DFT results

Formula & Space group & Functional & Result \\
\hline
Al$_2$B$_4$As$_3$PSb$_2$ & #8 & DFT-PBEsol & volume of the conventional unit cell 424.3 Å³; number of formula units Z 2; volume per atom 17.68 Å³ \\
TlBr & Cmcm & rev-vdW-DF2 & volume of the conventional unit cell (Z = 4) 269.3 Å³ \\
K$_4$ZnP$_2$ & #166 & DFT-r2SCAN & unit cell volume (hexagonal axes) 717.1 Å³; number of atoms in the cell 21 \\
Ba3Sc2O6 & I4/mmm & DFT-r2SCAN & unit cell volume (22 atoms) 368.7 Å³ \\
Ba2SCl2 & P-3m1 & r2SCAN+D3(BJ) & cell volume V (Z = 1) 161.6 Å³ \\
zirconium monoarsenide (ZrAs) & #225 & DFT (LDA) & volume of the conventional unit cell (8 atoms) 154.1 Å³ \\
Hf$_2$Zr$_6$N & #164 & DFT-r2SCAN & unit cell volume 186.8 Å³; number of formula units Z 1 \\
BaCuP & #194 & vdW-DF & conventional cell volume 151.5 Å³; number of formula units Z 2; volume per atom 25.25 Å³ \\
zincblende magnesium selenide & - & DFT-PBEsol & volume of the conventional unit cell 209.2 Å³; number of atoms in the cell 8 \\
ZrPbSi$_2$O$_8$ & #47 & PET-MAD-S 1.6 (machine-learned potential) & volume of the unit cell (Z = 1) 129.7 Å³ \\
inverse perovskite Ba$_3$PbO & - & DFT-r2SCAN & cell volume V (5 atoms) 165.0 Å³; volume per atom 32.99 Å³ \\
Y8FeSb3Se4 & R-3m & DFT-r2SCAN & unit-cell volume (hexagonal axes, Z = 3) 1264 Å³; volume per atom 26.34 Å³ \\
magnesium gallate (MgGa$_2$O$_4$) & #160 & SCAN+rVV10 & conventional cell volume (hexagonal axes) 427.5 Å³; number of atoms in the cell 42 \\
Ra$_2$CdGe$_2$O$_7$ & #113 & DFT-r2SCAN & unit-cell volume 434.4 Å³; number of formula units Z 2 \\
SbBa$_3$ & #225 & DFT-PBE & unit-cell volume 676.8 Å³; number of formula units Z 4 \\
Mn4FePtNi4 & P4/m & r2SCAN+rVV10 & cell volume 126.1 Å³; number of atoms in the cell 10; volume per atom 12.61 Å³ \\
Mg$_2$HfSiO$_6$ & #146 & SevenNet-0 (machine-learned potential) & cell volume V (hexagonal axes) 309.2 Å³; number of atoms in the cell 30 \\
MnB4 & P21/c & rev-vdW-DF2 & volume of the conventional unit cell 143.8 Å³; number of atoms in the cell 20 \\
TlLuCoTeO7 & Imma & r2SCAN+U & volume of the unit cell 539.9 Å³; number of formula units Z 4 \\
ErZnIn & #194 & DFT-r2SCAN & unit-cell volume (6 atoms) 131.2 Å³ \\
Ti$_2$TaSb & #40 & r2SCAN+rVV10 & unit cell volume (16 atoms) 284.3 Å³; volume per atom 17.77 Å³ \\
Ge$_2$TeS & #160 & r2SCAN+rVV10 & unit cell volume (hexagonal axes) 285.2 Å³; number of formula units Z 3 \\
beta-manganese(II) sulfide & - & rev-vdW-DF2 & unit cell volume (8 atoms) 160.2 Å³; volume per atom 20.03 Å³ \\
Sr$_4$La$_2$Bi$_2$Mg$_3$NiTa$_4$O$_{24}$ & #2 & DFT-r2SCAN & cell volume (Z = 1) 504.8 Å³ \\